{"formula": "Cs2NaSmCl6", "sg": "Fm-3m", "case": "at 8 GPa", "xc": "r2SCAN", "DOS within ~0.2 eV of E_F [states/eV per atom]": 0.803, "spin polarization around the Fermi energy [%]": 100, "largest local spin magnetic moment μ_spin [μ_B]": 4.954}
{"formula": "Hf5Al", "sg": "P-62m", "case": "on the lattice of Ti5Al", "xc": "PBEsol", "DOS within ~0.2 eV of E_F [states/eV per atom]": 0.565}